First-principles data

## orthorhombic K$_{2}$PuBr$_{5}$ in Pnma
r2SCAN+U results
conventional cell volume (32 atoms): 1039 Å³
volume per atom: 32.48 Å³

## monoclinic Sn$_{2}$Si$_{4}$CGe$_{5}$ in Cm
PET-MAD-S 1.6 (machine-learned potential) results
conventional cell volume (Z = 2): 512.3 Å³

## SrIn3 in Cmcm
r2SCAN meta-GGA results
conventional cell volume: 460.5 Å³
number of atoms in the cell: 16
volume per atom: 28.78 Å³

## WC-type zirconium monotelluride
r2SCAN+D4 results
conventional cell volume (Z = 1): 48.14 Å³

## Al3GaPAsSb2 in Amm2
HSE06 hybrid DFT results
conventional cell volume: 404.4 Å³
number of formula units Z: 2

## orthorhombic NbAu$_{5}$ in Cmmm
DFT (PBEsol) results
conventional cell volume: 205.7 Å³
number of atoms in the cell: 12
volume per atom: 17.14 Å³

## tetragonal CdIn in I4$_{1}$/a
r2SCAN meta-GGA results
conventional cell volume (32 atoms): 818.2 Å³
volume per atom: 25.57 Å³

## cubic YPdCd$_{4}$ in F-43m
HSE06 hybrid DFT results
conventional cell volume (24 atoms): 516.9 Å³

## RuIr2 in P-3m1
HSE06 hybrid DFT results
conventional cell volume (3 atoms): 41.22 Å³
volume per atom: 13.74 Å³

## trigonal ordered Sc$_{0.5}$Al$_{0.5}$N in P3m1
PET-OMat-S (machine-learned potential) results
conventional cell volume: 50.38 Å³
number of atoms in the cell: 4
volume per atom: 12.59 Å³

## tetragonal RuCu$_{7}$ in P4/mmm
DFT (PBEsol) results
conventional cell volume: 93.37 Å³
number of atoms in the cell: 8

## orthorhombic AgGaTe$_{2}$ (silver gallium telluride) in Amm2
DFT (PBEsol) results
conventional cell volume: 969.1 Å³
number of atoms in the cell: 32

## tetragonal SrAgSCl in P4/nmm
r2SCAN meta-GGA results
conventional cell volume: 184.5 Å³
number of atoms in the cell: 8

## Be2BrF3 in Ima2
r2SCAN meta-GGA results
conventional cell volume: 414.5 Å³
number of atoms in the cell: 24
volume per atom: 17.27 Å³

## monoclinic RuRhCoNi$_{2}$ in Cm
DFT (PBEsol) results
conventional cell volume: 115.9 Å³
number of formula units Z: 2

## MgYZn4 in P6/mmm
AM05 results
conventional cell volume: 106.7 Å³
number of formula units Z: 1
volume per atom: 17.79 Å³

## CsAgPbF6 in P312
BEEF-vdW results
conventional cell volume (9 atoms): 216.4 Å³
volume per atom: 24.04 Å³

## orthorhombic V$_{4}$AlB$_{5}$ in Amm2
r2SCAN meta-GGA results
conventional cell volume: 190.0 Å³
number of formula units Z: 2

## cubic FePd (iron palladium) in Pm-3m
DFT (PBEsol) results
remark: not the ground state
conventional cell volume: 26.97 Å³
number of atoms in the cell: 2

## rhombohedral ordered Hg$_{0.5}$Zn$_{0.5}$S in R3m
PET-OMAD-S (machine-learned potential) results
conventional cell volume (hexagonal axes): 265.2 Å³
number of atoms in the cell: 12

## monoclinic AgGaSSe in Cc
DFT (PBEsol) results
conventional cell volume (Z = 4): 360.2 Å³

## monoclinic Sr$_{6}$MgFe$_{2}$WO$_{14}$ in C2
r2SCAN+U results
conventional cell volume: 1858 Å³
number of formula units Z: 6

## AgLi2IrH6 in P-3m1
PET-MAD-S 1.6+D3(BJ) (machine-learned potential) results
conventional cell volume: 100.3 Å³
number of formula units Z: 1
volume per atom: 10.03 Å³

## rhombohedral Pd$_{2}$Pt$_{2}$Cu in R-3m
r2SCAN meta-GGA results
conventional cell volume (hexagonal axes, 15 atoms): 219.6 Å³
volume per atom: 14.64 Å³

## potassium scandium iodide KScI3 in P6_3/mmc, hexagonal
r2SCAN+rVV10 results
conventional cell volume (Z = 2): 379.4 Å³

## monoclinic YScN$_{2}$ in C2/m
DFT (PBEsol) results
conventional cell volume: 204.2 Å³
number of atoms in the cell: 16
volume per atom: 12.76 Å³

## triclinic ScInSiGeO$_{7}$ in P1
PET-OMat-S+D3(BJ) (machine-learned potential) results
conventional cell volume (11 atoms): 136.6 Å³
volume per atom: 12.42 Å³

## cubic YMnCo$_{4}$ in F-43m
SevenNet-0 (machine-learned potential) results
conventional cell volume (24 atoms): 329.1 Å³

## tetragonal Co$_{8}$FeRu$_{5}$Ni$_{2}$ in I-42m
SevenNet-l3i5 (machine-learned potential) results
conventional cell volume (32 atoms): 373.5 Å³
volume per atom: 11.67 Å³

## B2 CaCd in Pm-3m
DFT-LDA results
conventional cell volume: 49.72 Å³
number of atoms in the cell: 2

## trigonal Hg$_{3}$Zn$_{3}$STe$_{5}$ in P3m1
r2SCAN meta-GGA results
conventional cell volume (12 atoms): 364.9 Å³

## In3Al2P4As in R3m
GFN1-xTB (tight binding) results
conventional cell volume (hexagonal axes): 733.1 Å³
number of formula units Z: 3